Calculated properties

Compound  Symmetry  System  Method  Result
monoclinic KYGeS4  P21, #4  -  r2SCAN+rVV10  RMS atomic displacement (Ge, a axis, 298 K) 0.091 Å; root-mean-square displacement of germanium atoms along b at 298 K 0.101 Å; root mean square atomic displacement (Ge, ∥ c, 298 K) 0.108 Å; RMS atomic displacement (S, a axis, 298 K) 0.108 Å; root-mean-square displacement of sulfur atoms along b at 298 K 0.121 Å; root mean square atomic displacement (S, ∥ c, 298 K) 0.115 Å
monoclinic BiAs3Se6 (010) surface  P21/m, #11  7.7 Å thick layer  DFT-PBEsol  surface ionization potential (IP) 5.28 eV
tetragonal Li4RhH4  I4/m, #87  -  DFT (r2SCAN)  phonon energy ħω below which 50% of the resistivity ρ(77 K) arises 12 meV
Ni3Ga2  R-3m  -  DFT (r2SCAN)  average Bader charge of Ni -0.23 e; average Bader charge of Ga 0.34 e
Mn2RuAl  F-43m  -  DFT (r2SCAN)  ωp 3.73 eV; √⟨v_F²⟩ 4.71 ×10⁵ m/s; figure of merit ρ0λ 16.9 ×10⁻¹⁶ Ω m²
tetradymite-type Sb2SeTe2  R-3m, #166  Ge atom occupying a Se lattice site, 1-in-7 replacement  rVV10  substitutional energy 1.81 eV
cubic SrSe(100)/tetragonal LaOF(100) interface, coincidence cell 2  -  -  r2SCAN+rVV10  ideal work of separation 0.539 J m⁻²; shortest distance across the interface 2.42 Å; interfacial dipole 1.10 eV
tetragonal BaIr2AsP  I4mm, #107  -  DFT (r2SCAN)  Vzz(Ba) -8.00 ×10²¹ V/m²; η of the EFG at Ba 0.00; magnitude of the Ba quadrupole coupling constant 45.6 MHz; max. NQR freq. (Ba) 22.8 MHz; Vzz(As) -5.12 ×10²¹ V/m²; η of the EFG at As 0.00
TlBiTe2  R-3m  -  r2SCAN+rVV10  conduction-band effective mass parallel to the ab plane 0.13 m₀; effective electron mass in the c direction 0.26 m₀
cubic Gd2O3  -  for T = 300 K  DFT (r2SCAN)  median group speed of heat-conducting phonon modes 2.6 km s⁻¹; median τph (heat carriers) 45 ps
TiN(001) on TaN-terminated Ta2N(11−21) (ε-Fe2N structure)  -  -  r2SCAN+rVV10  ideal work of separation 3.39 J m⁻²; adhesion work (no more than twice the surface energy of the metal) 3.39 J m⁻²; equilibrium wetting angle θeq 25.6 deg; vertical distance across the interface 2.07 Å
MgCd2S3  -  (10-10)-oriented slab, ≈10-Å-thick layer, film plane {211} in the underlying cubic frame, outermost Cd exchanged for Zn  DFT (LDA)  electron affinity 5.04 eV